Computed values

formula & symmetry & case & theory & remark & result \\
\hline
AgCu$_2$PSe$_4$ & I$\bar{4}$2m, tetragonal & terbium atom occupying a silver lattice site & r²SCAN with HSE06 band edges & further charges may be stable; 4f levels left out & (2+/+) double donor level above the valence band 0.62 eV; (2+/+) double donor level below the conduction band 0.63 eV; (+/0) donor level above the valence band 0.68 eV; (+/0) donor level below the conduction band 0.58 eV \\
frankdicksonite (BaF$_2$) & - & oxygen atom occupying a fluorine lattice site & DD-RSH-CAM & - & (2+/+) double donor level above the valence band 2.82 eV; (2+/+) double donor level below the conduction band 9.64 eV; (+/0) donor level above the valence band 4.79 eV; (+/0) donor level below the conduction band 7.68 eV; (0/−) acceptor level above the valence band 7.82 eV; (0/−) acceptor level below the conduction band 4.64 eV \\
ordered In$_{0.5}$Ga$_{0.5}$N & Pmc2$_1$, orthorhombic & hydrogen interstitial defect & HSE06 hybrid DFT & - & (+/0) donor level above the valence band 1.57 eV; (+/0) donor level below the conduction band 0.01 eV \\
K$_3$O$_3$SV & P2$_1$/m, monoclinic & barium atom occupying a potassium lattice site, on the 2e position, fractional coordinates 0.26, 0.25, 0.5 & r²SCAN with HSE06 band edges & further charges may be stable & (+/0) donor level above the valence band 3.39 eV; (+/0) donor level below the conduction band 0.95 eV \\
wurtzite BN & - & oxygen atom occupying a nitrogen lattice site & DD-RSH-CAM & - & (+/−) transition level above the valence band 5.70 eV; (+/−) transition level below the conduction band 1.67 eV \\
C$_2$CaO$_4$ & Pmna, orthorhombic & fluorine atom occupying an oxygen lattice site, 4h site at (0, 0.47, 0.18) & r²SCAN with HSE06 band edges & - & (+/0) donor level above the valence band 2.67 eV; (+/0) donor level below the conduction band 2.26 eV \\
LaPS4 & I41/acd & F on S's site, site 32g at 0.1 0.11 0.0 & DD-RSH-CAM & - & (+/−) transition level above the valence band 2.37 eV; (+/−) transition level below the conduction band 1.73 eV \\
Ba$_3$N$_2$Sb$_2$Sr$_3$ & P6$_3$/mmc, hexagonal & vacancy on the nitrogen sublattice & DD-RSH-CAM & further charges may be stable & (3+/2+) triple donor level above the valence band 0.16 eV; (3+/2+) triple donor level below the conduction band 1.27 eV; (2+/+) double donor level above the valence band 1.14 eV; (2+/+) double donor level below the conduction band 0.29 eV \\
Na$_3$O$_6$Rb$_2$Re & C2/m, monoclinic & sodium antisite on the rubidium site & r²SCAN with HSE06 band edges & - & (+/0) donor level above the valence band 1.23 eV; (+/0) donor level below the conduction band 2.31 eV \\
Ba$_2$GeO$_4$ & P2$_1$/c, monoclinic & aluminum atom occupying a germanium lattice site & r²SCAN with HSE06 band edges & further charges may be stable & (0/−) acceptor level above the valence band 1.40 eV; (0/−) acceptor level below the conduction band 4.43 eV \\
C$_{15}$H$_{12}$Br$_2$N$_2$O$_3$ & Cc, monoclinic & fluorine atom occupying an oxygen lattice site, 4a (0.22, 0.09, 0.71) & r²SCAN+rVV10 with HSE06 band edges & - & (+/0) donor level above the valence band 1.63 eV; (+/0) donor level below the conduction band 1.56 eV \\
InNbO$_4$ & C2/m, monoclinic & vacancy on the oxygen sublattice, site multiplicity 4, Wyckoff letter i, coordinates 0.13, 0, 0.99 & r²SCAN with HSE06 band edges & - & (2+/0) transition level above the valence band 2.75 eV; (2+/0) transition level below the conduction band 2.30 eV; (0/−) acceptor level above the valence band 3.91 eV; (−/2−) double acceptor level above the valence band 4.80 eV \\